According to HISS, Ba2Ir2Al7In (P2/m, monoclinic) has a volume of the unit cell of 261.9 Å³ and a number of formula units Z of 1. At the GGA-PBEsol level, NiSi (Pmmn, orthorhombic) shows a cell volume of 45.20 Å³ and a number of formula units Z of 2. At the GGA-PBE level, GeZr3O8 (Pmm2, orthorhombic) shows a unit-cell volume of 138.3 Å³ and a number of atoms in the cell of 12. At the PBE0 level, CaZn2N2 (P-3m1, trigonal) shows a cell volume V (Z = 1) of 61.55 Å³ and a volume per atom of 12.31 Å³.